Computed values

We ran HSE06 with spin-orbit coupling where it matters on AlInTe₃ [#9] and found that its electron effective mass is 0.32 mₑ. When Ga₂N₃Sc [#36] is calculated with r2SCAN, the electron effective mass is 0.59 mₑ. When W2S3Se [P3m1] (+1% uniaxial strain along [11-20]) is calculated with GLLB-SC (remark: doubtful), the electron effective mass is 0.52 mₑ. We ran PBEsol on GaBNP [P3m1] (+1.5% biaxial strain in the (0001) plane) and found that its electron effective mass is 0.23 mₑ.